## cubic AcH₂(111)/δ-Ni₂Si(101) junction
r²SCAN+rVV10 results
work of separation per unit area: 2.38 J m-2
closest atomic contact across the interface: 1.59 Å
work function of AcH₂ minus that of Ni₂Si: -2.76 eV

## Sb₂SO₆ (#15), under biaxial strain of -2.25% in the (010) plane, other dimensions fixed
HSE06 results
theoretical Eg (direct): 4.429 eV